Computed values

Al4N2PAs [R3m] by DFT-PBEsol → DOS within ~0.4 eV of EF 0.124 states/eV per atom
TiPd2 [I4/mmm] by TPSS → DOS within ~0.4 eV of EF 0.632 states/eV per atom
KV2Br6 [P-31m], without spin polarization by SOGGA → DOS within ~0.4 eV of EF 1.287 states/eV per atom
La4IrO7 [C2/m], under 8 GPa pressure by DFT (LDA) → DOS within ~0.4 eV of EF 0.230 states/eV per atom
InBi4Se7 [P-3m1], -2% biaxial strain parallel to (0001) by r2SCAN-L (remark: doubtful: the average over energy may be far from the value at the Fermi level itself, and can even change the other way) → DOS within ~0.4 eV of EF 0.228 states/eV per atom
rock salt CrN [Fm-3m], gallium substitutional on chromium, 1 out of 16 by DFT-HSE06 (remark: not the ground state) → DOS within ~0.4 eV of EF 0.020 states/eV per atom, degree of spin polarisation around EF 82.17 %, largest on-site spin moment 2.678 μ_B
MnGe [P6/mmm], without spin polarization by HSE12s → DOS within ~0.4 eV of EF 0.529 states/eV per atom, ΔE vs. FM start 2702 meV per Mn atom
NpN [Fm-3m], neutral N vacancy, 32-atom cell by OFR2 → DOS within ~0.4 eV of EF 1.755 states/eV per atom, degree of spin polarisation around EF 63.85 %, net spin magnetic moment per cell 43.78 μ_B, largest on-site spin moment 2.846 μ_B
HfRh4Zn2Si [P4/mmm], germanium substitutional on silicon, 1 out of 4 by OFR2 → DOS within ~0.4 eV of EF 0.253 states/eV per atom
YLu [P-3m1], 2/2 SL by r2SCAN-L → DOS within ~0.4 eV of EF 1.616 states/eV per atom
Mn2FeCo [Pmm2], rhenium substitutional on manganese (next to 2 Co, 4 Fe and 6 Mn), 1 out of 16 by DFT-r2SCAN → DOS within ~0.4 eV of EF 1.144 states/eV per atom
InGa2N2As [Cm] by LAK → DOS within ~0.4 eV of EF 0.034 states/eV per atom